Within PBEsol, Rb4IrO4 [C2/m] is found to have a unit cell volume (Z = 2) of 379.6 Å³.
Sr4Ni2AgAuAl8 [Cm] was studied in PBEsol, where its cell volume V (32 atoms) equals 689.8 Å³.
ZnHgSe2 [Cmmm] was studied in Stillinger-Weber (force field), where its unit cell volume equals 442.2 Å³ and its number of formula units Z equals 4.
La6MnZnN2 [I4/mmm] was studied in r²SCAN (remark: doubtful), where its volume of the unit cell (Z = 2) equals 501.2 Å³.
A15 Ta3Sb was studied in r²SCAN, where its unit cell volume equals 146.3 Å³ and its number of atoms in the cell equals 8.
Within MACE-MPA-0 (machine-learned potential), ScZrGa2 [Pmmm] is found to have a unit cell volume (4 atoms) of 75.29 Å³ and a volume per atom of 18.82 Å³.
C14H16N2O6 [P-1] was studied in PET-MAD-S 1.6+D3(BJ) (machine-learned potential), where its volume of the conventional unit cell (Z = 1) equals 323.6 Å³ and its volume per atom equals 8.517 Å³.
ZnV2O6 [Amm2] was studied in PBEsol, where its unit cell volume (Z = 2) equals 266.7 Å³.
Within PBEsol, PbSc2SnO6 [R3] is found to have a volume of the conventional unit cell (hexagonal axes, Z = 3) of 387.8 Å³ and a volume per atom of 12.93 Å³.
HfTa5Ag2 [P-4m2] was studied in PBEsol, where its unit-cell volume equals 142.1 Å³ and its number of atoms in the cell equals 8.
Within r²SCAN, BiFeO3 [Pm-3m] (remark: doubtful) is found to have a unit cell volume (5 atoms) of 57.80 Å³.
Within PBE+U, TlMnZrF7 [Cmcm] is found to have a cell volume of 634.8 Å³ and a number of formula units Z of 4.
Within r²SCAN, Zr2H [Pn-3m] is found to have a volume of the unit cell (Z = 2) of 100.8 Å³.
Pb3ZrNb2O9 [Cmmm] was studied in PBEsol, where its cell volume (Z = 2) equals 405.5 Å³.
Within HSE06, VNi [Pm-3m] (remark: doubtful) is found to have a volume of the unit cell (Z = 1) of 25.20 Å³.
Within r²SCAN, MoWC2 [P63/mmc] is found to have a cell volume of 83.50 Å³ and a number of formula units Z of 2.
CdAlSbS [R3m] was studied in HSE06, where its cell volume V (hexagonal axes) equals 328.2 Å³ and its number of atoms in the cell equals 12.
CaAgBi2 [P4/nmm] was studied in HSE12, where its volume of the unit cell (Z = 2) equals 217.7 Å³.
NiCl2 [Fd-3m] was studied in r²SCAN+U+rVV10, where its cell volume equals 949.0 Å³ and its number of formula units Z equals 16.
Within HSE06, LaY2Cu3O6 [C2/m] is found to have a conventional cell volume of 389.0 Å³ and a number of atoms in the cell of 24.
Within r²SCAN+rVV10, ordered Cd0.25Zn0.75Te [R3m] is found to have a unit cell volume (hexagonal axes, 24 atoms) of 713.8 Å³.
Within LDA, VCrNi8 [P4/m] is found to have a conventional cell volume of 102.3 Å³ and a number of atoms in the cell of 10.
beta-AgI was studied in revTPSS, where its unit-cell volume equals 141.2 Å³ and its number of atoms in the cell equals 4.
Within SevenNet-l3i5 (machine-learned potential), AgCu2TiSe4 [I-42m] is found to have a unit cell volume of 379.6 Å³ and a number of formula units Z of 2.